First-principles data

Ba₄CeO₁₂V₃ in Im3̄m
functional: r2SCAN+U
site moments (Ce): 0.04 μB
site moments (V): 0.82 μB